crystal, symmetry, functional, result
Cu2SiSe2S, "Cmc21, orthorhombic", r²SCAN shifted to the HSE06 gap, refractive index extrapolated to infinite wavelength 2.83; clamped-ion dielectric permittivity ε(∞) 8.01; refractive index at 589 nm 3.28; static electronic birefringence 0.137; birefringence at 589 nm 0.322; lowest photon energy with direct absorption coefficient α_dir ≥ 1 μm⁻¹ 2.15 eV
lanthanum palladium sulfide LaPd4S2, "P42/mnm, tetragonal", r2SCAN, La 5d contribution to N(E_F) in states per eV per La atom 0.22; La 4f contribution to N(E_F) in states per eV per La atom 0.051; Pd 4d contribution to N(E_F) in states per eV per Pd atom 0.52; S 3p contribution to N(E_F) in states per eV per S atom 0.32